First-principles data

Ag$_2$BiSnTe$_4$ in P2/m, monoclinic
functional: r2SCAN+rVV10
unit cell volume: 225.0 Å³
number of atoms in the cell: 8

Au$_2$Cu$_3$ in C2/m, monoclinic
functional: EAM (force field)
cell volume: 140.4 Å³
number of atoms in the cell: 10

BaPb$_3$Ti$_4$O$_{12}$ in I4mm, tetragonal
functional: HSE06
volume of the unit cell: 547.2 Å³
number of formula units Z: 2
volume per atom: 13.68 Å³

Ag$_7$AuAlGeSb in Cm, monoclinic
functional: HSE06
volume of the conventional unit cell: 398.6 Å³
number of atoms in the cell: 22

ordered KMg$_{0.5}$Cd$_{0.5}$As in P$\bar{4}$m2, tetragonal
functional: PBEsol
conventional cell volume (6 atoms): 159.3 Å³

ordered Sc$_{0.25}$In$_{0.25}$Al$_{0.5}$N in P3m1, trigonal
functional: PET-MAD-S 1.6 (machine-learned potential)
cell volume V (8 atoms): 101.1 Å³

La$_3$SiN in Pnma, orthorhombic
functional: r2SCAN
volume of the unit cell (20 atoms): 505.4 Å³
volume per atom: 25.27 Å³

Li$_2$Pt in P6/mmm, hexagonal
functional: PBEsol
unit-cell volume (Z = 1): 39.24 Å³

V$_2$H in C2/m, monoclinic
functional: PBE
unit cell volume: 57.89 Å³
number of formula units Z: 2
volume per atom: 9.649 Å³

Ca$_2$LaYIr$_2$Zn$_2$ in C2, monoclinic
functional: HSE06
unit-cell volume (32 atoms): 770.9 Å³

Ta$_3$W$_3$Mo$_2$ in Cmm2, orthorhombic
functional: PBEsol
cell volume (16 atoms): 259.1 Å³

AgBr$_3$ in R$\bar{3}$m, rhombohedral
functional: r2SCAN
conventional cell volume (hexagonal axes, 12 atoms): 376.8 Å³